DFT results

At the r²SCAN+rVV10 level, Ba3Sc2Bi4 (space group No. 12) shows an elastic constant C44 of 15.1 GPa, an elastic constant C55 of 15.6 GPa, an elastic constant C66 of 16.8 GPa, an elastic constant C15 of 3.7 GPa, an elastic constant C25 of 2.1 GPa and an elastic constant C35 of -2.6 GPa.